Simulation summary

With r2SCAN+rVV10, we obtain for La2SnAs (space group #63) a free-carrier plasma energy without interband screening of 2.16 eV, a minimum Drude plasma frequency over polarization directions of 1.67 eV, a lowest plasmon frequency of 12.75 eV, an absorptance averaged over the solar spectrum in the opaque limit of 60 %, a visible transmittance T_vis at a film thickness of 10 nm of 35 % and a spectral width of the hyperbolic regime of 0.00 eV.
With r2SCAN, we obtain for PdPtAu2 (space group R3m) a free-carrier plasma energy without interband screening of 6.22 eV, a minimum Drude plasma frequency over polarization directions of 5.37 eV, a lowest plasmon frequency of 22.37 eV, a −Re(ε)/Im(ε) at a wavelength of 633 nm of 0.53, an absorptance averaged over the solar spectrum in the opaque limit of 31 % and a visible transmittance T_vis at a film thickness of 10 nm of 24 %.
With r2SCAN, we obtain for LaNiZn2 (space group #63) a free-carrier plasma energy without interband screening of 4.08 eV, a minimum Drude plasma frequency over polarization directions of 3.09 eV, a lowest plasmon frequency of 12.20 eV, an absorptance averaged over the solar spectrum in the opaque limit of 41 %, a visible transmittance T_vis at a film thickness of 10 nm of 19 % and a spectral width of the hyperbolic regime of 0.00 eV.
Calculations on Mn2RhCu (space group #25) with r2SCAN yield a free-carrier plasma energy without interband screening of 3.32 eV, a minimum Drude plasma frequency over polarization directions of 2.57 eV, a lowest plasmon frequency of 11.06 eV, an absorptance averaged over the solar spectrum in the opaque limit of 41 %, a visible transmittance T_vis at a film thickness of 10 nm of 17 % and a spectral width of the hyperbolic regime of 0.00 eV.
With r2SCAN, we obtain for Sc4Rh3Pt (space group #166) a free-carrier plasma energy without interband screening of 5.37 eV, a lowest plasmon frequency of 11.07 eV, a −Re(ε)/Im(ε) at a wavelength of 633 nm of 0.61, an absorptance averaged over the solar spectrum in the opaque limit of 41 %, a visible transmittance T_vis at a film thickness of 10 nm of 49 % and a spectral width of the hyperbolic regime of 0.00 eV.
Calculations on VMnAs (space group #129) with r2SCAN yield a free-carrier plasma energy without interband screening of 2.36 eV, a minimum Drude plasma frequency over polarization directions of 1.98 eV, a lowest plasmon frequency of 20.13 eV, an absorptance averaged over the solar spectrum in the opaque limit of 47 %, a visible transmittance T_vis at a film thickness of 10 nm of 27 % and a spectral width of the hyperbolic regime of 0.00 eV.
With r2SCAN, we obtain for HfTa3C4 (space group #221) a free-carrier plasma energy without interband screening of 7.43 eV, a lowest plasmon frequency of 23.09 eV, a −Re(ε)/Im(ε) at a wavelength of 633 nm of 0.91, an absorptance averaged over the solar spectrum in the opaque limit of 36 %, a visible transmittance T_vis at a film thickness of 10 nm of 55 % and a mean imaginary part of the interband dielectric function from 800 to 2500 nm of 12.
Calculations on Mg8Ir2In (space group #12) with r2SCAN yield a free-carrier plasma energy without interband screening of 4.32 eV, a minimum Drude plasma frequency over polarization directions of 3.74 eV, a lowest plasmon frequency of 10.88 eV, a −Re(ε)/Im(ε) at a wavelength of 633 nm of 0.71, an absorptance averaged over the solar spectrum in the opaque limit of 31 % and a visible transmittance T_vis at a film thickness of 10 nm of 24 %.